Calculated properties

Task: estimate the r2SCAN+rVV10 result for ZrRbS2F [P2_1/m, No. 11].
Answer: average on-site harmonic force constant for rubidium 41 N/m, average on-site harmonic force constant for zirconium 230 N/m, average on-site harmonic force constant for sulfur 118 N/m and average on-site harmonic force constant for fluorine 105 N/m

Q: What does r2SCAN give for Zn3RhSc4 [Pmmm, No. 47]?
A: The Sc 3d orbital occupancy per atom is 2.0, the Sc 3d-band center vs. E_F (occupied states) is -1.77 eV, the Rh 4d orbital occupancy per atom is 8.4, the Rh 4d-band center vs. E_F (occupied states) is -2.73 eV, the Zn 3d orbital occupancy per atom is 9.9 and the Zn 3d-band center vs. E_F (occupied states) is -7.26 eV.

Task: estimate the r2SCAN result for Ca3Pd6Sn2 [Im-3m] (remark: metallic, and in good metals electrons carry most of the heat).
Answer: B/G 2.06, speed of sound (longitudinal) 3.90 km s⁻¹, transverse elastic wave velocity v_t 2.12 km s⁻¹, average elastic wave velocity v_m 2.36 km s⁻¹, θ_D 255 K and minimum lattice thermal conductivity κ_min 0.59 W/(m·K)

Task: estimate the HSE12s+SOC result for a two-dimensional crystal of ScTeSe4 [C2/m, No. 12] (2-layer stack) (remark: doubtful).
Answer: workfunction 6.15 eV

Q: What does r2SCAN give for NaDyS2 [R-3m] (at 600 K)?
A: The lattice thermal conductivity (κ_l) along [100] is 2.4 W/(m·K), the κ_L,b is 2.4 W/(m·K) and the lattice thermal conductivity along [001] is 1.1 W/(m·K).

Q: What does r2SCAN give for Bi2Pb3O8 [C2/m, No. 12]?
A: The electron effective mass m* is 0.67 m₀.

Q: What does r2SCAN give for PtPd5Sc6 [Immm, No. 71]?
A: The avg. Bader charge (Sc) is 1.62 e, the avg. Bader charge (Pd) is -1.54 e and the avg. Bader charge (Pt) is -2.01 e.

Q: What does r2SCAN+rVV10 give for PtAsS4 [C2/m] (at 300 K)?
A: The median group velocity of heat-carrying phonons along the direction of lowest thermal conductivity is 1.3 km s⁻¹ and the κ-weighted median phonon lifetime for transport along the least conductive direction is 45 ps.

Task: estimate the r2SCAN result for ZnTa5 [P4/mmm, No. 123].
Answer: avg. Bader charge (Ta) 0.14 e and avg. Bader charge (Zn) -0.69 e

Q: What does r2SCAN give for CrAg3O4Cl [P4/nmm, No. 129]?
A: The Ag 4d orbital occupancy per atom is 9.9, the mean energy of the filled silver 4d states measured from the valence band edge is -2.16 eV, the Cr 3d orbital occupancy per atom is 3.9, the mean energy of the filled chromium 3d states measured from the valence band edge is -4.81 eV, the Cl 3p orbital occupancy per atom is 5.5 and the mean energy of the filled chlorine 3p states measured from the valence band edge is -3.98 eV.

Q: What does r2SCAN + spin-orbit coupling give for Bi2Ba3O6 [I4/mmm, No. 139] (remark: The undoped crystal's own electrons and holes change the coefficient by 10 μV/K or more up to 10¹⁸ per cm³ at 600 K and up to 10¹⁹ at 900 K, and the second set's often at heavier doping and lower temperature too. Those values hang on the gap, and on giving electrons and holes the same relaxation time. r2SCAN usually makes a gap too narrow. HSE06 gives these bands a gap of 1.00 eV)?
A: The intrinsic conductivity per unit relaxation time (σ/τ) at T = 600 K is 0.022 ×10¹⁸ per Ω m s and the intrinsic conductivity per unit relaxation time (σ/τ) at T = 900 K is 0.28 ×10¹⁸ per Ω m s.

Task: estimate the r2SCAN+rVV10 result for C9H9ClO [Fdd2, No. 43].
Answer: main component V_zz of the EFG tensor at O -17.8 ×10²¹ V/m², EFG asymmetry (O) 0.25, unsigned quadrupole coupling constant (QCC) of O 11.0 MHz, highest O NQR frequency 3.27 MHz, main component V_zz of the EFG tensor at Cl 34.4 ×10²¹ V/m² and EFG asymmetry (Cl) 0.13

Q: What does r2SCAN+rVV10 give for NpCeSr2S6 [P2_1/c, No. 14]?
A: The Np–S nearest-neighbor distance is 2.66 Å, the Ce–S nearest-neighbor distance is 2.70 Å and the Sr–S nearest-neighbor distance is 2.97 Å.

Q: What does HSE06 give for Fe2Bi5O12 [C2/m, No. 12]?
A: The computed E_g is 0.62 eV.

Task: estimate the r2SCAN result for AlZnSiN3 [Cm, No. 8].
Answer: high-frequency dielectric constant ε_∞ (r2SCAN) 4.67

Q: What does LDA give for Zn4Rh8CdMgGe2 [I4/mmm, No. 139] (remark: doubtful: it includes the strain energy of another functional's geometry)?
A: The enthalpy of formation is -0.47 eV atom⁻¹.